Calculated properties

* barium iridium copper antimonide Ba$_2$Ir$_3$CuSb$_4$ (space group P-4m2): r²SCAN ⟨q$_{Bader}$⟩(Ba) 1.27 e, ⟨q$_{Bader}$⟩(Ir) -1.07 e, ⟨q$_{Bader}$⟩(Cu) -0.01 e, ⟨q$_{Bader}$⟩(Sb) 0.17 e